Simulation summary

Cu2LaAs2O4Te2 (C2/m, #12) by r²SCAN → plasma frequency ωp 1.90 eV, vF,rms 3.86 ×10⁵ m/s, ρ0 × λ 53.4 ×10⁻¹⁶ Ω m², minimum plasma energy ħω_p 0.11 eV, maximum plasma frequency 2.46 eV, resistivity scaling figure of merit ρλ for the best axis 31.3 ×10⁻¹⁶ Ω m²